Experimental results

As measured, LaPd3 (Pm-3m, AuCu3 type, fit including spin-fluctuation T^2 ln T term) is found to have a Sommerfeld coefficient of 1.674 mJ/(mol K²).